Simulation summary

YAG (Y3Al5O12) (Ia-3d) by DFT (PBEsol) → volume of the unit cell 1724 Å³, number of formula units Z 8
monoclinic wolframite ScNbO4 by SevenNet-0 (machine-learned potential) → volume of the unit cell 145.0 Å³, number of atoms in the cell 12
Ce-Hg compound CeHg (Pm-3m) by DFT (PBEsol) → volume of the unit cell (2 atoms) 52.56 Å³
RbKC2 (rubidium potassium carbide) (Pmmn) by PET-OMAD-S (machine-learned potential) → volume of the unit cell (8 atoms) 203.2 Å³
Hf5Cr (P4/mmm) by PET-OMat-S (machine-learned potential) → volume of the unit cell 123.3 Å³, number of atoms in the cell 6, volume per atom 20.55 Å³
orthorhombic EuF3 by rVV10 → volume of the unit cell 209.1 Å³, number of atoms in the cell 16
Ga4AlN5 (R-3m) by SevenNet-l3i5 (machine-learned potential) → volume of the unit cell (hexagonal axes) 284.6 Å³, number of formula units Z 3, volume per atom 9.485 Å³
FeHg2Al3Ga3 (P-62m) by DFT (PBEsol) → volume of the unit cell (Z = 1) 153.7 Å³
Nb2NiAl3 (R-3m) by DFT (r2SCAN) → volume of the unit cell (hexagonal axes, Z = 3) 266.7 Å³, volume per atom 14.82 Å³
Nd2CuO4 (I4/mmm) by DFT (PBEsol) → volume of the unit cell (Z = 2) 178.3 Å³, volume per atom 12.73 Å³
Mg4STe3 (Cm) by PET-OMat-S (machine-learned potential) → volume of the unit cell (16 atoms) 502.8 Å³, volume per atom 31.42 Å³
Pt3ZnB (platinum zinc boride) (R-3m) by DFT (r2SCAN) → volume of the unit cell (hexagonal axes, 30 atoms) 427.5 Å³
Mo-Ni-Ga compound MoNi14Ga (P4/mmm) by DFT (r2SCAN) → volume of the unit cell 174.9 Å³, number of formula units Z 1
Ti3GeO (Pm-3m) by DFT (r2SCAN) → volume of the unit cell (5 atoms) 68.60 Å³
Ta-Mo-W compound Ta2MoW5 (P-4m2) by DFT (PBEsol) → volume of the unit cell 128.2 Å³, number of formula units Z 1
PtAu (P4/mmm) by DFT (r2SCAN) → volume of the unit cell 32.65 Å³, number of atoms in the cell 2
Cd3HgS4 (cadmium mercury sulfide) (Cm) by rev-vdW-DF2 → volume of the unit cell 412.1 Å³, number of formula units Z 2
YRh2Si2 (yttrium rhodium silicide) (I4/mmm) by DFT (PBEsol) → volume of the unit cell 159.6 Å³, number of formula units Z 2, volume per atom 15.96 Å³
SrNi2Ga2 (Fddd) by DFT (r2SCAN) → volume of the unit cell (Z = 8) 744.8 Å³
ZrInZn2 (P4/mmm) by optB88-vdW → volume of the unit cell (Z = 1) 73.90 Å³
Sr2SnWO6 (P21) by DFT (r2SCAN) → volume of the unit cell 296.0 Å³, number of atoms in the cell 20, volume per atom 14.80 Å³
CsRbTlSb (cesium rubidium thallium antimonide) (Imm2) by PET-OMat-S+D3(BJ) (machine-learned potential) (remark: doubtful: it relaxed to a cell whose proportions differ from the given one's by over 8%) → volume of the unit cell (8 atoms) 333.2 Å³
K2NaCrH6 (Fm-3m) by DFT (r2SCAN) → volume of the unit cell 530.1 Å³, number of formula units Z 4, volume per atom 13.25 Å³
rock-salt ZnO (Fm-3m) by MACE-MPA-0+D3(BJ) (machine-learned potential) → volume of the unit cell 79.62 Å³, number of formula units Z 4